Computed values

AlFeCsH6 (space group P-3m1, no. 164) by r²SCAN+rVV10 => net magnetization 0.00 μB/atom